At the MACE-MPA-0 (machine-learned potential) level, CdZnSi2O6 (space group R3, no. 146) shows a volume of the unit cell (hexagonal axes) of 321.5 Å³ and a number of formula units Z of 3.
According to CHGNet 0.3.0 (machine-learned potential), InAl3As4 (space group R3m, no. 160) has a conventional cell volume (hexagonal axes) of 597.6 Å³, a number of formula units Z of 3 and a volume per atom of 24.90 Å³.
According to r2SCAN+rVV10, CaNpCl6 (space group C2/m, no. 12) has a unit cell volume (16 atoms) of 464.6 Å³.
According to DFT-r2SCAN, CuAu-type InGaAs2 has a unit cell volume of 102.2 Å³, a number of atoms in the cell of 4 and a volume per atom of 25.55 Å³.